DFT results

* β-Ga2O3, Ni(Ga) center, 4i position, fractional coordinates 0.34, 0, 0.19: DD-RSH-CAM average vibrational quantum for electron capture by a centre of charge 0 79 meV